First-principles data

MgNi2O4 (Cm) by r²SCAN+U → mean Bader effective charge QB of Mg 1.75 e, mean Bader effective charge QB of Ni 1.46 e, mean Bader effective charge QB of O -1.16 e